DFT results

MACE-MPA-0+D3(BJ) (machine-learned potential) predicts that quicklime has a unit cell volume of 109.6 Å³ and a number of atoms in the cell of 8.
DFT-r2SCAN predicts that Cd3AsBr2Cl in Pm, monoclinic has a cell volume V of 241.1 Å³ and a number of formula units Z of 1.
PET-MAD-S 1.6 (machine-learned potential) gives HfTi3Bi2P2 in P3m1 a unit cell volume of 154.3 Å³ and a number of formula units Z of 1.
optB88-vdW predicts that TaSn3SSe7 in Pm, monoclinic has a cell volume (Z = 1) of 319.4 Å³.
PET-MAD-S 1.6+D3(BJ) (machine-learned potential) predicts that hexagonal cesium magnesium trichloride in P6_3/mmc, hexagonal has a volume of the conventional unit cell of 276.3 Å³ and a number of formula units Z of 2.
DFT-r2SCAN gives Ag2HgGeTe2Se2 in C2, monoclinic a cell volume of 466.4 Å³, a number of formula units Z of 2 and a volume per atom of 29.15 Å³.
DFT-r2SCAN gives Ti2GaAl4Ge in C2/m, monoclinic a volume of the conventional unit cell (Z = 2) of 248.6 Å³.
PET-MAD-S 1.6 (machine-learned potential) gives W2GeSi3 in Amm2, orthorhombic a unit cell volume of 165.1 Å³, a number of formula units Z of 2 and a volume per atom of 13.76 Å³.
DFT-r2SCAN gives ZrBe5 in P6/mmm, hexagonal a unit-cell volume (6 atoms) of 62.40 Å³.
r2SCAN+U predicts that MgSn2VO6 in R3 has a conventional cell volume (hexagonal axes, 30 atoms) of 345.9 Å³ and a volume per atom of 11.53 Å³.
DFT-r2SCAN predicts that β′-AgZn in Pm-3m has a cell volume of 31.06 Å³ and a number of atoms in the cell of 2.
DFT-PBE predicts that AlCu in R-3m, rhombohedral has a cell volume V (hexagonal axes) of 83.12 Å³, a number of atoms in the cell of 6 and a volume per atom of 13.85 Å³.
CHGNet 0.3.0 (machine-learned potential) predicts that Li2FeCoP2 in P-4m2 has a conventional cell volume of 77.27 Å³, a number of formula units Z of 1 and a volume per atom of 12.88 Å³.
PET-MAD-S 1.6 (machine-learned potential) predicts that InGaAl2N3Sb in Pm, monoclinic has a volume of the unit cell of 135.4 Å³, a number of atoms in the cell of 8 and a volume per atom of 16.93 Å³.
DFT-r2SCAN gives Sr3In2SnGe in Imm2, orthorhombic a volume of the unit cell (Z = 2) of 454.6 Å³.
DFT-r2SCAN gives trisodium borate in P-62m, hexagonal a volume of the unit cell of 77.77 Å³ and a number of formula units Z of 1.